Simulation summary

## Sc3Pt2 [I4/mmm]
G₀W₀@r2SCAN results
inelastic lifetime τ of 2 eV electrons in the G0W0 approximation: 5.0 fs
electron inelastic mean free path λ at 2 eV in the G0W0 approximation: 1.1 nm
electron inelastic mean free path λ at 5 eV in the G0W0 approximation: 0.4 nm
G0W0 hole lifetime at 2 eV: 3.8 fs
hot-hole inelastic mean free path λh at 2 eV from one-shot GW: 3.0 nm

## Ta2WB2 [P4/mbm], start: r²SCAN
G₀W₀@r2SCAN results
inelastic lifetime τ of 2 eV electrons in the G0W0 approximation: 16.0 fs
electron inelastic mean free path λ at 2 eV in the G0W0 approximation: 8.6 nm
G0W0 hole lifetime at 2 eV: 17.4 fs
hot-hole inelastic mean free path λh at 2 eV from one-shot GW: 5.9 nm
electron inelastic mean free path λ at 5 eV in the G0W0 approximation: 1.3 nm

## MoP2 [Cmc21]
G₀W₀@r2SCAN results
inelastic lifetime τ of 2 eV electrons in the G0W0 approximation: 13.5 fs
electron inelastic mean free path λ at 2 eV in the G0W0 approximation: 4.6 nm
electron inelastic mean free path λ at 5 eV in the G0W0 approximation: 1.2 nm
G0W0 hole lifetime at 2 eV: 12.0 fs
hot-hole inelastic mean free path λh at 2 eV from one-shot GW: 3.8 nm

## TaF3 [Pm-3m]
G₀W₀@r2SCAN results
inelastic lifetime τ of 2 eV electrons in the G0W0 approximation: 1.2 fs
electron inelastic mean free path λ at 2 eV in the G0W0 approximation: 0.4 nm
electron inelastic mean free path λ at 5 eV in the G0W0 approximation: 0.2 nm

## Ti3Ge [Cmcm]
G₀W₀@r2SCAN results
inelastic lifetime τ of 2 eV electrons in the G0W0 approximation: 4.0 fs
electron inelastic mean free path λ at 2 eV in the G0W0 approximation: 0.7 nm
electron inelastic mean free path λ at 5 eV in the G0W0 approximation: 0.3 nm
G0W0 hole lifetime at 2 eV: 3.0 fs
hot-hole inelastic mean free path λh at 2 eV from one-shot GW: 0.6 nm

## Nb5Si3 [I4/mcm]
G₀W₀@r2SCAN results
inelastic lifetime τ of 2 eV electrons in the G0W0 approximation: 8.2 fs
electron inelastic mean free path λ at 2 eV in the G0W0 approximation: 1.9 nm
electron inelastic mean free path λ at 5 eV in the G0W0 approximation: 0.5 nm
G0W0 hole lifetime at 2 eV: 11.1 fs
hot-hole inelastic mean free path λh at 2 eV from one-shot GW: 1.9 nm

## AuHgCd [P3m1]
G₀W₀@r2SCAN results
inelastic lifetime τ of 2 eV electrons in the G0W0 approximation: 14.6 fs
electron inelastic mean free path λ at 2 eV in the G0W0 approximation: 17.7 nm
electron inelastic mean free path λ at 5 eV in the G0W0 approximation: 4.7 nm
G0W0 hole lifetime at 2 eV: 11.3 fs
hot-hole inelastic mean free path λh at 2 eV from one-shot GW: 12.1 nm

## Hf2Au3 [I4/mmm]
G₀W₀@r2SCAN results
inelastic lifetime τ of 2 eV electrons in the G0W0 approximation: 4.1 fs
electron inelastic mean free path λ at 2 eV in the G0W0 approximation: 1.7 nm
electron inelastic mean free path λ at 5 eV in the G0W0 approximation: 0.6 nm
G0W0 hole lifetime at 2 eV: 4.1 fs
hot-hole inelastic mean free path λh at 2 eV from one-shot GW: 2.3 nm